Simulation summary

Q: What does band alignment in G0W0 (on r2SCAN's bands) give for Sr₂BaO₃(001) [Immm, orthorhombic]?
A: The G0W0 ionization potential of the most stable surface is 4.82 eV and the surface one-shot GW electron affinity at the most stable facet is 0.22 eV.

Q: What does r2SCAN shifted to the HSE06 gap give for Re₂AgRbO₈ [C2/m, monoclinic]?
A: The principal refractive index at 589 nm (axis nearly normal to the ab plane) is 1.89, the n(589 nm) at 5° from the a axis is 1.97 and the b-axis refractive index at 589 nm is 1.97.

Q: What does DFT-r2SCAN give for BiMg₃N [C2/m, monoclinic]?
A: The formation energy is -0.51 eV atom⁻¹.

Task: estimate the DFT-PBEsol result for scheelite-type YVO4 [I41/a] (-3% uniaxial strain along [001]) (remark: doubtful).
Answer: mh* (harmonic average over directions) 2.091 m_e

Q: What does DFT-r2SCAN give for Sn₂Ti₄N [I4/mmm, tetragonal]?
A: The average partial charge on titanium by Bader partitioning is 1.22 e, the average partial charge on tin by Bader partitioning is -1.45 e and the average partial charge on nitrogen by Bader partitioning is -1.97 e.

Q: What does DFT-r2SCAN give for CuCrZrSe4 [Imma]?
A: The EFG tensor eigenvalue Vzz for Cu is -1.99 ×10²¹ V/m², the Cu quadrupolar asymmetry parameter ηQ is 0.81, the magnitude of the Cu quadrupole coupling constant is 10.6 MHz, the highest Cu NQR frequency is 5.86 MHz, the EFG tensor eigenvalue Vzz for Cr is -1.10 ×10²¹ V/m² and the Cr quadrupolar asymmetry parameter ηQ is 0.67.

Q: What does r2SCAN+SOC give for C12H8MoN2O4Zn [P21/m]?
A: The VB spin splitting is 0.00 meV, the valence-band linear Rashba/Dresselhaus spin-splitting coefficient is 0.00 eV Å, the conduction-band spin splitting is 0.00 meV and the spin-splitting parameter α of the conduction band is 0.00 eV Å.

Task: estimate the DFT-r2SCAN result for IrRhNbTa [I4̄m2, tetragonal].
Answer: EFG tensor eigenvalue Vzz for Rh 3.74 ×10²¹ V/m² and Rh quadrupolar asymmetry parameter ηQ 0.00